Computed values

crystal	symmetry	theory	remark	total magnetic moment [μB per formula unit]
hexagonal Cr$_3$GaC$_2$	P6$_3$/mmc	GAM	-	4.70
CsTiReN4	R-3m	r²SCAN+rVV10	-	0.00
fluorite-type UN$_2$	-	r2SCAN meta-GGA	-	0.00
rhombohedral Co$_4$ZnSi$_3$	R3	r2SCAN meta-GGA	-	2.16
LaCrCo8Si4	I4/mcm	r2SCAN meta-GGA	the magnetic order is undecided	9.04
monoclinic ZrVS$_4$	Cm	r²SCAN+D3(BJ)+SOC	another spin order may be lower	1.13
triclinic K$_6$Pt$_2$(HSO$_3$)(HSeO$_3$)(SO$_3$)$_2$Cl$_4$	P1	r2SCAN meta-GGA	-	0.00
cubic FeBiO$_3$	Pm-3m	PBEsol+SOC	not the ground state	0.00
tetragonal Ti$_2$CuNiAl$_8$	P4/mmm	DFT (PBEsol)	another spin order may be lower	0.70
MnZn2Ga	P4/mmm	r2SCAN meta-GGA	the magnetic order is undecided	3.1
SnV2O7	Pa-3	r²SCAN+U+rVV10	-	0.00
orthorhombic ZnBeGe$_2$N$_4$	Pmn2$_1$	HSE06 hybrid DFT	-	0.00